Simulation summary

lead dioxide in #164 was studied in r²SCAN, where its density equals 8.73 g/cc and its cohesive energy equals 3.65 eV/atom. In experiments on PbO2 (P42/mnm), the cohesive energy is 970.7 kJ/mol (298 K). In experiments on PbO2 (plattnerite, P42/mnm), the density is 9.64 g/cm³.
Mg2TiGeO6 in C2/m was studied in r²SCAN, where its density equals 4.680 g/cc, its mean nearest-neighbour distance equals 1.942 Å, its length of lattice vector a equals 9.357 Å, its cell parameter along the b axis equals 2.841 Å, its c equals 7.086 Å and its interaxial angle β in the conventional cell equals 92.96 degrees.